Pt5InSi (P4/mmm)
functional: PET-MAD-S 1.6 (machine-learned potential)
cell volume V (Z = 1): 111.3 Å³

RaFeO3 (R3m)
functional: r2SCAN+U
cell volume V (hexagonal axes): 831.6 Å³
number of formula units Z: 12
volume per atom: 13.86 Å³

Sc2Sn2O7 (Fd-3m)
functional: PBE
cell volume V: 1082 Å³
number of formula units Z: 8

TiMo5Pt2 (P-4m2)
functional: BEEF-vdW
cell volume V: 126.8 Å³
number of atoms in the cell: 8
volume per atom: 15.85 Å³

TaNbPd2 (P4mm)
functional: r2SCAN+SOC
cell volume V (4 atoms): 65.85 Å³

Fe3CuN (Pm-3m)
functional: r2SCAN
cell volume V (Z = 1): 54.45 Å³

GaAl3As3Sb (Amm2)
functional: r2SCAN
cell volume V (16 atoms): 391.5 Å³

Y2Pd12BiSb (I4/mmm)
functional: r2SCAN
cell volume V: 543.0 Å³
number of atoms in the cell: 32

monoclinic hafnium oxide
functional: r2SCANh
cell volume V: 137.9 Å³
number of atoms in the cell: 12

3R-tantalum disulfide
functional: vdW-DF-cx
cell volume V (hexagonal axes): 171.0 Å³
number of formula units Z: 3

Pd2Se3Cl (P-1)
functional: r2SCAN+rVV10
cell volume V: 263.2 Å³
number of atoms in the cell: 12

BaSrTiSnO6 (Pmmm)
functional: rigid-ion Morse (force field)
cell volume V (10 atoms): 130.8 Å³

ScGaAl2N4 (P-42m)
functional: SevenNet-l3i5 (machine-learned potential)
cell volume V: 95.12 Å³
number of atoms in the cell: 8

CaRuO2S (P4/mmm)
functional: PBE
cell volume V (Z = 1): 75.51 Å³
volume per atom: 15.10 Å³

Co3Ag2Sn (C2/m)
functional: BEEF-vdW
cell volume V (12 atoms): 186.7 Å³

TaNb2Ni2Al7 (Cm)
functional: vdW-DF3-opt1
cell volume V: 358.8 Å³
number of formula units Z: 2
volume per atom: 14.95 Å³

TiVGe (Pnma)
functional: PET-MAD-S 1.6 (machine-learned potential)
cell volume V (12 atoms): 180.8 Å³
volume per atom: 15.07 Å³

Hf2Zr (Pmmm)
functional: r2SCAN
cell volume V: 134.1 Å³
number of formula units Z: 2

Sr2BN2(N3) (C2/m)
functional: HSE06
cell volume V: 292.8 Å³
number of formula units Z: 2

Ba4MoWCr2O12 (I4/mmm)
functional: LDA
remark: not the ground state
cell volume V (40 atoms): 486.3 Å³
volume per atom: 12.16 Å³

Ni2AgIn (Fm-3m)
functional: r2SCAN
cell volume V (16 atoms): 229.2 Å³

magnesium hydroxybromide (P63mc)
functional: r2SCAN+rVV10
cell volume V: 111.3 Å³
number of atoms in the cell: 8

BeZnSe2 (R3m)
functional: MACE-MPA-0 (machine-learned potential)
cell volume V (hexagonal axes): 247.8 Å³
number of formula units Z: 3
volume per atom: 20.65 Å³

double perovskite Ba2ZnMoO6
functional: HSEsol
cell volume V: 516.6 Å³
number of atoms in the cell: 40